Computed values

According to r2SCAN+D4, In₃Al₃NP₅ (P3m1) (+0.5% strain applied along the [11̄00] axis) has an average volume per atom of 21.2 Å³/atom.

At the r2SCAN+U level, manaksite (KNaMnSi₄O₁₀) shows a T_CW of -4.4 K.

At the PET-OMat-S (machine-learned potential) level, ScTe (P6₃/mmc) (+1.6% biaxial strain parallel to (0001), zero out-of-plane strain) shows a lowest q = 0 optical phonon frequency ν_opt (minus sign if imaginary) of 68.57 cm⁻¹.

According to r2SCAN+rVV10, the rock-salt YTe(111) surface (terminated by half a plane of Y over Te) has an outward relaxation of surface Y atoms relative to the slab center of -0.47 angstrom.

According to r2SCAN+rVV10, Pt₂VS₆ (P1̄) has an E_exf per unit area of 20.5 meV Å⁻², an energy of exfoliation of 70 meV atom⁻¹ and an exfoliation energy relative to a lower-energy bulk stacking of 21.0 meV Å⁻².

At the DFT-r2SCAN level, Mg₂ZrZn₆ (P6/mmm) shows an interband part of Im ε(ω) at a photon energy of 3 eV of 17 and an interband part of Im ε(ω) at a photon energy of 5 eV of 5.2.

At the DFT-r2SCAN level, Na3Ce2InS6 (C2/m) shows an energy above hull (E_hull) of 36 meV atom⁻¹, an E_coh per atom of 4.34 eV per atom and a mass density of 3.84 g/cm3.

According to r2SCAN+rVV10, Sr2SnBi2 (P4/mbm) has a D(E_F) with spin-orbit interaction of 0.57 per eV per atom.